* Pr<sub>4</sub>Na<sub>2</sub>O<sub>2</sub>Cl<sub>9</sub> in P2<sub>1</sub>/m, No. 11, (100) surface plane, terminated by 4 Cl, with 2 Na beneath, from the bulk band edges: r2SCAN meta-GGA (remark: 4f levels left out) surface ionization energy 3.23 eV
* FrK4Br5 in Immm: r²SCAN+rVV10 number of 3p electrons per potassium atom in filled states 6.0, centroid of the occupied K 3p PDOS (E<sub>VBM</sub> = 0) -11.75 eV, number of 4p electrons per bromine atom in filled states 5.8, centroid of the occupied Br 4p PDOS (E<sub>VBM</sub> = 0) -0.63 eV
* Sc2Pd3Au4 in C2/m: r2SCAN meta-GGA electronic density of states N(E<sub>F</sub>) with SO coupling 0.45 per eV per atom
* La2S3 in Pnma: r²SCAN+rVV10 shortest La–S bond length 2.87 Å
* MoW<sub>6</sub>Ta<sub>5</sub> in Immm, No. 71: r2SCAN meta-GGA elastic stiffness C11 382 GPa, elastic stiffness C12 188 GPa, elastic stiffness C13 220 GPa, elastic stiffness C22 415 GPa, elastic stiffness C23 190 GPa, elastic stiffness C33 383 GPa
* (H3O)K2UO2(C2O4)2(HSeO3)·H2O in P-1: r²SCAN+U average Bader charge of K 0.90 e, average Bader charge of U 3.11 e, average Bader charge of H 0.65 e, average Bader charge of C 1.75 e, average Bader charge of O -1.19 e, average Bader charge of Se 2.09 e
* Al<sub>8</sub>Ir<sub>2</sub>Ge in C2/m, No. 12: r2SCAN meta-GGA elastic stiffness C46 0.5 GPa
* a-O<sub>0.6</sub>La<sub>0.2</sub>Al<sub>0.2</sub>, N<sub>i</sub> defect, mean over sites: HSE06 hybrid DFT (remark: this method failed its lab check; a learned potential made the glass) (0/3-) charge transition level above the VBM 2.99 eV, (0/3-) charge transition level below the CBM 2.28 eV